DFT results

Calculations on AgBiCr₂O₆ (Imm2) with r2SCAN meta-GGA yield a volume of the conventional unit cell of 433.6 Å³, a number of formula units Z of 4 and a volume per atom of 10.84 Å³.
Calculations on Ta3WMo2 (Cmmm) with EAM (force field) yield a unit-cell volume of 200.6 Å³ and a number of atoms in the cell of 12.
Calculations on Ti₄RuRh (P4/mmm) with AM05 yield a volume of the unit cell of 89.35 Å³ and a number of atoms in the cell of 6.
With HSEsol, we obtain for Sr₃Fe₂O₄Cl₂ (I4/mmm) a unit cell volume (22 atoms) of 343.3 Å³.
Calculations on LiWO₃ (Pm3̄m) with optB86b-vdW yield a unit cell volume of 58.61 Å³, a number of atoms in the cell of 5 and a volume per atom of 11.72 Å³.
With r2SCAN meta-GGA, we obtain for Ba₂Ag₃Ge₅ (Ibam) a volume of the conventional unit cell of 921.6 Å³ and a number of atoms in the cell of 40.
With HSE06 hybrid DFT, we obtain for Al₅PAs₄ (R3m) a unit cell volume (hexagonal axes, 30 atoms) of 673.0 Å³ and a volume per atom of 22.43 Å³.
Calculations on AlInGa₂As₃Sb (Amm2) with HISS+SOC yield a volume of the unit cell of 404.8 Å³ and a number of atoms in the cell of 16.
Calculations on NaMgP (P4/nmm) with PBEsol+D3(BJ)-ATM yield a cell volume of 121.0 Å³, a number of atoms in the cell of 6 and a volume per atom of 20.16 Å³.
With DFT (PBEsol), we obtain for SmLaRh₂Ni₂ (Imm2) a volume of the unit cell (Z = 2) of 198.9 Å³.
Calculations on MgZn₃S₂Se₂ (Pm) with DFT (PBEsol) yield a volume of the unit cell of 172.7 Å³ and a number of atoms in the cell of 8.
With r2SCAN meta-GGA, we obtain for Rb₄PbPa₃O₁₂ (Im3̄m) a unit-cell volume (Z = 2) of 660.4 Å³.
Calculations on K₂Mn₅Sb₄ (P4̄m2) with r2SCAN meta-GGA yield a unit cell volume of 304.5 Å³, a number of formula units Z of 1 and a volume per atom of 27.68 Å³.
Calculations on In₃GaBN₅ (R3m) with DFT (PBEsol) yield a unit cell volume (hexagonal axes, Z = 3) of 382.3 Å³.
Calculations on VRhP (P-62m) with r2SCAN meta-GGA yield a cell volume V of 119.4 Å³ and a number of atoms in the cell of 9.
With DFT-LDA, we obtain for chalcostibite copper antimony disulphide a cell volume (16 atoms) of 313.0 Å³ and a volume per atom of 19.56 Å³.
Calculations on TiMnSe4 (P2/m) with r2SCAN+rVV10 yield a unit-cell volume (Z = 1) of 129.9 Å³ and a volume per atom of 21.65 Å³.
With r2SCAN+rVV10, we obtain for SnAs (P63/mmc) a conventional cell volume (8 atoms) of 234.4 Å³.
With r2SCAN meta-GGA, we obtain for Sc₂ZrO₂S₂ (P6₃/mmc) a cell volume V (14 atoms) of 207.6 Å³.
With PET-OMAD-S (machine-learned potential), we obtain for SnCN₂ (Ima2) a conventional cell volume of 170.8 Å³, a number of atoms in the cell of 16 and a volume per atom of 10.68 Å³.
With DFT (PBE), we obtain for RhB (rhodium monoboride) (P6₃/mmc) a unit cell volume (Z = 2) of 40.96 Å³.
With DFT (PBE), we obtain for Ag₃Cu₃Sn₂ (Amm2) a volume of the unit cell (16 atoms) of 275.6 Å³ and a volume per atom of 17.23 Å³.
With PET-OMAD-S (machine-learned potential), we obtain for Ta₂WTiSi₄ (Pmm2) a volume of the unit cell (8 atoms) of 120.3 Å³ and a volume per atom of 15.04 Å³.
With DFT (PBE), we obtain for SnPb2CdZnSe5 (Cm) a unit cell volume of 540.6 Å³, a number of atoms in the cell of 20 and a volume per atom of 27.03 Å³.
With PET-MAD-S 1.6 (machine-learned potential), we obtain for ScAl₃N₄ (Cm) a unit cell volume (16 atoms) of 181.9 Å³.
Calculations on YSb₃S₆ (Pmn2₁) with r2SCAN meta-GGA yield a unit cell volume (20 atoms) of 500.2 Å³ and a volume per atom of 25.01 Å³.
Calculations on NiAlIn (F-43m) with MS1 yield a unit cell volume of 205.7 Å³ and a number of formula units Z of 4.
With vdW-DF-cx, we obtain for MnCo (Pm3̄m) a unit-cell volume of 22.47 Å³, a number of formula units Z of 1 and a volume per atom of 11.23 Å³.
Calculations on spinel disodium molybdate with PBE+U yield a volume of the unit cell of 784.6 Å³ and a number of atoms in the cell of 56.
Calculations on ramsdellite titanium(IV) oxide with GFN1-xTB (tight binding) yield a unit cell volume of 118.0 Å³ and a number of atoms in the cell of 12.
With HSE06 hybrid DFT, we obtain for Ba₂Cu₃ (R3̄m) a cell volume V (hexagonal axes, Z = 3) of 454.8 Å³ and a volume per atom of 30.32 Å³.
With DFT (PBEsol), we obtain for Li₂MgSnSe₂Te₂ (C2) a cell volume (Z = 2) of 451.8 Å³ and a volume per atom of 28.24 Å³.